Calculated properties

- FrInTe2 [P63/mmc]: r2SCAN meta-GGA cell volume V 310.6 Å³, number of atoms in the cell 8, volume per atom 38.82 Å³
- Ba3AlO [Pm-3m]: TM cell volume V 159.2 Å³, number of formula units Z 1, volume per atom 31.84 Å³
- intermetallic TiV2Ir [P4_2/mmc]: LAK cell volume V (8 atoms) 116.2 Å³
- potassium blue bronze (K3Mo10O30): DFT-LDA cell volume V 1146 Å³, number of formula units Z 2
- CuAlTeS [P-4]: r2SCAN meta-GGA cell volume V (16 atoms) 361.5 Å³
- lead tungsten oxide (PbW2O8) [P2/c]: HSE06 hybrid DFT cell volume V (22 atoms) 286.2 Å³
- AgSbGa2S5 [P3m1]: PET-OMat-S+D3(BJ) (machine-learned potential) cell volume V 196.3 Å³, number of formula units Z 1
- MgCoAl2 [P42/mnm]: GGA-PBE cell volume V (16 atoms) 260.5 Å³